marcasite FeTe2 (space group Pnnm, orthorhombic) by r²SCAN => B/G 1.22, longitudinal speed of sound 5.01 km/s, v_t 3.14 km/s, average acoustic velocity 3.46 km/s, θ_Debye 372 K, minimum lattice thermal conductivity 0.82 W/m-K
CuC10N2H6I4Br2 (space group P-1, triclinic) by r2SCAN+rVV10 => B/G 2.22, longitudinal speed of sound 2.43 km/s, v_t 1.29 km/s, average acoustic velocity 1.44 km/s, θ_Debye 165 K, minimum lattice thermal conductivity 0.41 W/m-K